Ti5C4O in Immm, (001) slab, 7.6 Å film
functional: DFT (PBEsol)
computed energy band gap: 0.0 eV

BaCaFe4O8 in P-31m
functional: GW (G0W0 from r2SCAN)
computed energy band gap: 4.2 eV

PdAgF4 in P21/c
functional: HISS+SOC
remark: doubtful: a missing or small moment may come from starting with too little spin, or none
computed energy band gap: 0.0 eV

chalcopyrite silver aluminium telluride, at 8 GPa
functional: HSE06 hybrid DFT
computed energy band gap: 2.3 eV
measured: AgAlTe2 (chalcopyrite, I-42d) at ambient pressure: band gap 2.2 eV

Li2RuSnO6 in Pnn2, (100) slab, 9.8 Å film
functional: HSE06 hybrid DFT
computed energy band gap: 1.1 eV

Sc3BiSeTe5 in Cm
functional: vdW-DF2
computed energy band gap: 0.9 eV

Pb2AlNbO6 in Fm-3m, on the lattice of Ba2AlNbO6
functional: HSE06 hybrid DFT
computed energy band gap: 3.7 eV

Cs2Mn3InF12 in R-3m
functional: HSE06 hybrid DFT
computed energy band gap: 0.0 eV

Ta3NbCr2 in P4/mmm, on the lattice of Ta3NbMo2
functional: DFT (PBEsol)
computed energy band gap: 0.0 eV

AgSn in P4/nmm
functional: HSE03+SOC
computed energy band gap: 0.0 eV

BiScO4 in Cmmm
functional: HSE06 hybrid DFT
computed energy band gap: 1.8 eV

RuSeS in P213
functional: HSE06 hybrid DFT
computed energy band gap: 1.7 eV

ScCu3Al2 in P63/mmc
functional: r2SCAN meta-GGA
computed energy band gap: 0.0 eV

Sr11CaSb9 in Iba2
functional: r2SCAN+rVV10
computed energy band gap: 0.0 eV

In3AlSb4 in P-43m
functional: HSE06 hybrid DFT
computed energy band gap: 0.8 eV

C10H5ClO3 in P-1
functional: HSE06 hybrid DFT
computed energy band gap: 3.9 eV